{"compound": "monoclinic Cu1 Ti2", "space_group": "P2₁/m, #11", "method": "PET-MAD-S 1.6 (machine-learned potential)", "remark": "doubtful", "cell volume V [Å³]": 90.46, "number of atoms in the cell": 6}
{"compound": "SnSe", "space_group": "P-6m2", "method": "DFT (LDA)", "cell volume [Å³]": 50.38, "number of atoms in the cell": 2}
{"compound": "orthorhombic CTe₂ (carbon ditelluride)", "space_group": "Pbcn, #60", "method": "PET-OMat-S+D3(BJ) (machine-learned potential)", "unit cell volume [Å³]": 372.0, "number of atoms in the cell": 12}
{"compound": "cubic Bi₂Ir₂O₇ (bismuth iridate)", "space_group": "Fd3̄m, #227", "method": "PET-OMat-S (machine-learned potential)", "unit-cell volume [Å³]": 1133, "number of formula units Z": 8}
{"compound": "monoclinic Ge1 S1 Se1", "space_group": "P2₁/c, #14", "method": "PET-OMat-S+D3(BJ) (machine-learned potential)", "unit cell volume (Z = 4) [Å³]": 300.8}
{"compound": "monoclinic Ba1 Ni2 O6 Ti1", "space_group": "C2/m, #12", "method": "r2SCAN+U", "conventional cell volume (160 atoms) [Å³]": 1850}
{"compound": "1T-titanium ditelluride", "method": "r2SCAN+rVV10", "volume of the unit cell (3 atoms) [Å³]": 82.22}
{"compound": "HgZn2F6", "space_group": "P-31m", "method": "DFT-r2SCAN", "cell volume (9 atoms) [Å³]": 118.4, "volume per atom [Å³]": 13.15}
{"compound": "tetragonal Ag1 Ba2 Cu1 N1", "space_group": "P4/mmm, #123", "method": "WC", "cell volume V [Å³]": 120.0, "number of atoms in the cell": 5, "volume per atom [Å³]": 24.01}
{"compound": "hexagonal Sc₂O₂S (scandium oxysulfide)", "space_group": "P6₃/mmc, #194", "method": "r2SCAN+rVV10", "cell volume V (Z = 2) [Å³]": 134.2}
{"compound": "Mn4Si5O15", "space_group": "P-1", "method": "r2SCAN+U", "cell volume [Å³]": 554.9, "number of formula units Z": 2}
{"compound": "rhombohedral Re23 Si3 Ti3", "space_group": "R3m, #160", "method": "DFT-r2SCAN", "conventional cell volume (hexagonal axes, Z = 3) [Å³]": 1295}
{"compound": "orthorhombic Au1 Bi1 Na2", "space_group": "Cmcm, #63", "method": "r2SCAN+rVV10", "unit-cell volume [Å³]": 413.8, "number of formula units Z": 4}
{"compound": "rhombohedral Ga3 Se2", "space_group": "R3̄m, #166", "method": "DFT (LDA)", "unit cell volume (hexagonal axes) [Å³]": 297.6, "number of atoms in the cell": 15, "volume per atom [Å³]": 19.84}
{"compound": "MgMnO2", "space_group": "R-3m", "method": "DFT-r2SCAN", "volume of the unit cell (hexagonal axes) [Å³]": 120.6, "number of atoms in the cell": 12, "volume per atom [Å³]": 10.05}
{"compound": "rhombohedral C1 N5 Ti6", "space_group": "R32, #155", "method": "DFT-r2SCAN", "unit-cell volume (hexagonal axes, Z = 3) [Å³]": 356.7}
{"compound": "tetragonal Ca1 Pd2 Zn2", "space_group": "I4/mmm, #139", "method": "DFT-r2SCAN", "volume of the unit cell (10 atoms) [Å³]": 186.5}
{"compound": "monoclinic CaZrF₆ (calcium hexafluorozirconate)", "space_group": "C2/m, #12", "method": "DFT-HSE06", "cell volume [Å³]": 312.2, "number of formula units Z": 2}
{"compound": "magnesite (magnesium carbonate)", "space_group": "R3̄c, #167", "method": "DFT-r2SCAN", "volume of the unit cell (hexagonal axes) [Å³]": 278.4, "number of atoms in the cell": 30}
{"compound": "orthorhombic Ag1 S3 Ta1", "space_group": "Cmcm, #63", "method": "DFT-PBE", "unit cell volume (20 atoms) [Å³]": 377.7}
{"compound": "tetragonal Ir3 W2 Zn1", "space_group": "P4/mmm, #123", "method": "optB86b-vdW", "conventional cell volume (Z = 1) [Å³]": 87.90}
{"compound": "orthorhombic In3 Ir2 Rh1 Ti2 Zr1", "space_group": "Amm2, #38", "method": "DFT-r2SCAN", "unit cell volume [Å³]": 315.9, "number of formula units Z": 2, "volume per atom [Å³]": 17.55}
{"compound": "tetragonal C1 N1 Nb2", "space_group": "P4/mmm, #123", "method": "DFT-PBEsol", "unit cell volume (4 atoms) [Å³]": 43.04}
{"compound": "monoclinic Sb1 Se3 Te1", "space_group": "P2₁/m, #11", "method": "optB86b-vdW", "unit cell volume [Å³]": 297.3, "number of atoms in the cell": 10, "volume per atom [Å³]": 29.73}
{"compound": "BaDyCuSe3", "space_group": "Cmcm", "method": "r2SCAN+rVV10", "unit cell volume (Z = 4) [Å³]": 608.2}
{"compound": "NbCu2", "space_group": "P6/mmm", "method": "DFT-r2SCAN", "unit cell volume (3 atoms) [Å³]": 40.47, "volume per atom [Å³]": 13.49}
{"compound": "MnO2", "space_group": "I4/m", "method": "r2SCAN+U", "cell volume (24 atoms) [Å³]": 270.2}
{"compound": "CrTi2O6", "space_group": "C2/m", "method": "r2SCAN+U", "unit-cell volume (Z = 2) [Å³]": 169.4}
{"compound": "w-boron nitride", "method": "rev-vdW-DF2", "unit cell volume (Z = 2) [Å³]": 23.74}
{"compound": "monoclinic Al2 Y3 Zn4", "space_group": "C2/m, #12", "method": "PET-OMat-S (machine-learned potential)", "unit cell volume (18 atoms) [Å³]": 372.2, "volume per atom [Å³]": 20.68}
{"compound": "orthorhombic B1 Ga1 Mn1", "space_group": "Cmmm, #65", "method": "r2SCAN+rVV10", "cell volume V [Å³]": 128.5, "number of formula units Z": 4, "volume per atom [Å³]": 10.71}
{"compound": "monoclinic silver dimolybdate", "method": "DFT-r2SCAN", "unit cell volume (Z = 4) [Å³]": 593.1}